BeTe [F-43m] was studied in r2SCAN's harmonic phonons, where its band-gap ZPR (fixed lattice, r2SCAN phonons) equals -101 meV and its fixed-cell band-gap renormalisation at 300 K using r2SCAN phonons equals -154 meV.